DFT results

We ran r2SCAN with spin–orbit coupling on La<sub>3</sub>Ta<sub>2</sub>N<sub>5</sub>Se<sub>2</sub> (#139) (remark: The undoped crystal's own electrons and holes change the coefficient by 10 μV/K or more up to 10¹⁹ per cm³ at 600 K and up to 10²⁰ at 900 K, and the second set's often at heavier doping and lower temperature too. Those values, of which some even have their sign reversed, hang on the gap, and on giving electrons and holes the same relaxation time. r2SCAN usually makes a gap too narrow. HSE06 gives these bands a gap of 0.72 eV) and found that its a-axis Seebeck coefficient α<sub>a</sub> (undoped, T = 300 K) is -227 μV K⁻¹, its a-axis Seebeck coefficient α<sub>a</sub> (undoped, T = 600 K) is -156 μV K⁻¹, its a-axis Seebeck coefficient α<sub>a</sub> (undoped, T = 900 K) is -110 μV K⁻¹, its intrinsic S<sub>cc</sub>(300 K) is 772 μV K⁻¹, its intrinsic S<sub>cc</sub>(600 K) is 556 μV K⁻¹ and its intrinsic S<sub>cc</sub>(900 K) is 435 μV K⁻¹.
When Ca<sub>2</sub>In<sub>2</sub>S<sub>5</sub> (#164) is calculated with HSE06 with spin–orbit coupling, the undoped Seebeck coefficient at 900 K is -636 μV K⁻¹.
We ran r2SCAN with spin–orbit coupling on YbZn<sub>2</sub>Sb<sub>2</sub> (#164) (remark: The undoped crystal's own electrons and holes change the coefficient by 10 μV/K or more up to 10²¹ per cm³ at 300 K, up to 10²¹ at 600 K and up to 10²¹ at 900 K, and the second set's often at heavier doping and lower temperature too. Those values, of which some even have their sign reversed, hang on the overlap, and on giving electrons and holes the same relaxation time. r2SCAN can close a real gap) and found that its undoped Seebeck coefficient at 300 K is -46 μV K⁻¹, its undoped Seebeck coefficient at 600 K is -63 μV K⁻¹ and its undoped Seebeck coefficient at 900 K is -70 μV K⁻¹.
We ran HSE06 with spin–orbit coupling on HgSnSe (P3m1) and found that its undoped Seebeck coefficient at 300 K is -16 μV K⁻¹, its undoped Seebeck coefficient at 600 K is -27 μV K⁻¹ and its undoped Seebeck coefficient at 900 K is -34 μV K⁻¹.
We ran r2SCAN with spin–orbit coupling on Ca<sub>3</sub>Al<sub>2</sub>P<sub>4</sub> (#15) and found that its undoped Seebeck coefficient along the best-conducting direction at 900 K is 406 μV K⁻¹, its zero-doping Seebeck coefficient at 900 K in the second most conductive principal direction is 96 μV K⁻¹ and its intrinsic Seebeck coefficient along the least conductive principal axis at 900 K is -144 μV K⁻¹.
When La2Zn6Ge3 (P-62m) is calculated with r2SCAN with spin–orbit coupling (remark: The undoped crystal's own electrons and holes change the coefficient by 10 μV/K or more up to 10²⁰ per cm³ at 300 K, up to 10²⁰ at 600 K and up to 10²¹ at 900 K, and the second set's often at heavier doping and lower temperature too. Those values, of which some even have their sign reversed, hang on the overlap, and on giving electrons and holes the same relaxation time. r2SCAN can close a real gap. HSE06 gives these bands no gap), the undoped Seebeck coefficient at 300 K is -38 μV K⁻¹, the undoped Seebeck coefficient at 600 K is -39 μV K⁻¹ and the undoped Seebeck coefficient at 900 K is -25 μV K⁻¹.
When Cu2BeSnS4 (I-42m) is calculated with HSE06 with spin–orbit coupling, the a-axis Seebeck coefficient α<sub>a</sub> (undoped, T = 600 K) is -515 μV K⁻¹, the a-axis Seebeck coefficient α<sub>a</sub> (undoped, T = 900 K) is -361 μV K⁻¹ and the intrinsic S<sub>cc</sub>(900 K) is 59 μV K⁻¹.
We ran r2SCAN with spin–orbit coupling on YCuZnAs2 (P3m1, trigonal) (remark: The undoped crystal's own electrons and holes change the coefficient by 10 μV/K or more up to 10¹⁸ per cm³ at 300 K, up to 10¹⁹ at 600 K and up to 10²⁰ at 900 K, and the second set's often at heavier doping and lower temperature too. Those values hang on the gap, and on giving electrons and holes the same relaxation time. r2SCAN usually makes a gap too narrow. HSE06 gives these bands a gap of 0.37 eV) and found that its a-axis Seebeck coefficient α<sub>a</sub> (undoped, T = 300 K) is 81 μV K⁻¹, its a-axis Seebeck coefficient α<sub>a</sub> (undoped, T = 600 K) is 18 μV K⁻¹, its a-axis Seebeck coefficient α<sub>a</sub> (undoped, T = 900 K) is -9 μV K⁻¹, its intrinsic S<sub>cc</sub>(300 K) is -134 μV K⁻¹, its intrinsic S<sub>cc</sub>(600 K) is -24 μV K⁻¹ and its intrinsic S<sub>cc</sub>(900 K) is 50 μV K⁻¹.